First-principles data

* Li2TeO3 (Cc, No. 9): r²SCANh calculated least direct gap 4.56 eV, density 4.20 g/cm³, energy above competing phases 113 meV/atom
* Pb2GaNbO6 (Amm2): DFT (r2SCAN) holes' distance to the next band at their edge 1.42 eV, electrons' least distance to the next band, among the states near their edge 0.24 eV, holes' least distance to the next band, among the states near their edge 1.24 eV, distance from the electrons' edge to the other spin's 0.00 eV, distance from the holes' edge to the other spin's 0.00 eV